{"compound": "Ag2InGaTe4", "space_group": "I-4, tetragonal", "system": "for T = 300 K", "method": "r2SCAN+rVV10", "median free path (heat carriers) [nm]": 70, "median speed (heat carriers) [km/s]": 1.5, "median lifetime (heat carriers) [ps]": 52}